{"formula": "Ba3V4P6O24", "sg": "P21, #4", "xc": "r²SCAN+U", "5p-projected electron count per Ba site in the occupied bands": 6.0, "Ba 5p-band center vs. VBM (occupied states) [eV]": -12.41, "3d-projected electron count per V site in the occupied bands": 3.0, "V 3d-band center vs. VBM (occupied states) [eV]": -2.41, "3p-projected electron count per P site in the occupied bands": 1.0, "P 3p-band center vs. VBM (occupied states) [eV]": -6.73}
{"formula": "Pd(111)/BeO(11−20) (wurtzite structure) interface", "xc": "r²SCAN+rVV10", "separation between the metal and substrate slabs [Å]": 2.23}